Computed values

Ag2BaSiS4(001) surface [I-42m, #121] | r²SCAN (remark: may be polar) | surface formation energy: 0.8 J m⁻²
Bi2Ir3SeS(0001) surface [R3m, #160] | r²SCAN | surface formation energy: 0.3 J m⁻²
Pd3Se [Cmcm], (110) surface, 4.5 Å film | BLYP (remark: doubtful: it includes the strain energy of another functional's geometry) | surface formation energy: 0.6 J m⁻²
Mg3Rh5B2 [P4/mbm], (210) surface | r²SCAN | surface formation energy: 1.8 J m⁻²
rock-salt MgS(210) surface, terminated by half a plane of MgS over MgS | r²SCAN | surface formation energy: 0.8 J m⁻²
V4Ti2O9(01-12) surface [P-3c1, #165] | r2SCAN+U+rVV10 | surface formation energy: 1.7 J m⁻²
BiPb2In(10-13) surface [P-6m2, #187] | r2SCAN+rVV10 (remark: perhaps lowered by a distortion) | surface formation energy: 0.4 J m⁻²
Al2SrSi2(10-11) surface [P-3m1, #164], terminated by Al over Si | r²SCAN | surface formation energy: 0.6 J m⁻²
Mo4VSi3(211) surface [I4/mcm, #140] | r²SCAN | surface formation energy: 2.5 J m⁻²
L12 Rh3Nb(110) surface, terminated by half a plane of Rh over NbRh | r²SCAN | surface formation energy: 2.8 J m⁻²
Al3CuNb2(100) surface [P4_332, #212] | r²SCAN | surface formation energy: 2.4 J m⁻²
B2 CoTi(110) surface [Pm-3m, #221] | r²SCAN | surface formation energy: 2.3 J m⁻²
InCa3SbTe3(210) surface [Pm-3m, #221] | r2SCAN+rVV10 | surface formation energy: 0.6 J m⁻²
LiClO4·3H2O(10-10) surface [P6_3mc, #186], terminated by 2 O over ClOH2 | r2SCAN+rVV10 | surface formation energy: 0.2 J m⁻²
L12 AlFe3(111) surface, terminated by AlFe3 over AlFe3 | r²SCAN | surface formation energy: 2.2 J m⁻²
PtLa2N2(001) surface [I4/mmm, #139], 12.6 Å film | r2SCAN+rVV10+SOC | surface formation energy: 1.6 J m⁻²
AlTa2N3 [P63/mmc], (10-12) surface | r²SCAN | surface formation energy: 3.0 J m⁻²
Ti4ON4 [Cm], (201) surface | r²SCAN | surface formation energy: 1.3 J m⁻²
CaO2(100) surface [Pa-3, #205] | r²SCAN | surface formation energy: 0.7 J m⁻²
RbLiN2O6(011) surface [Pc, #7] | r²SCAN | surface formation energy: 0.2 J m⁻²
NbTi8La8Sb7O48(10-11) surface [P312, #149] | r²SCAN | surface formation energy: 0.9 J m⁻²
normal spinel SnMg2O4(210) surface | r²SCAN | surface formation energy: 1.8 J m⁻²
Sr3Ge2P2(001) surface [P2_1/m, #11] | r2SCAN+rVV10 | surface formation energy: 0.7 J m⁻²
BaCuBi [P63/mmc], (10-12) surface, ending in CuBi over 2 Ba | r2SCAN+rVV10 | surface formation energy: 0.7 J m⁻²
Ba4SiCl4(001) surface [C2/m, #12], 9.7 Å film | r²SCAN | surface formation energy: 0.1 J m⁻²
MoV10(100) surface [C2/m, #12], 5.3 Å film | HSE06 (remark: doubtful: it includes the strain energy of another functional's geometry) | surface formation energy: 3.0 J m⁻²
InZn2AgTe4(110) surface [I-4, #82] | r2SCAN+rVV10 (remark: may be polar) | surface formation energy: 0.5 J m⁻²
InTi3N(100) surface [C2/m, #12], 17.7 Å film | PET-OMAD-S (machine-learned potential) | surface formation energy: 1.6 J m⁻²
Ni2LaMgP2(11-20) surface [P-3m1, #164], 5.9 Å film | r²SCAN | surface formation energy: 1.4 J m⁻²
BiPb9Pd10CoZr10(010) surface [Pmm2, #25] | r²SCAN | surface formation energy: 1.2 J m⁻²
Cu10Hg3Zn2Sn5S20 [C2], (116) surface | r²SCAN (remark: may be polar) | surface formation energy: 0.5 J m⁻²
NaSr2MgRe2O9 [P4/mmm], (102) surface | r²SCAN | surface formation energy: 0.9 J m⁻²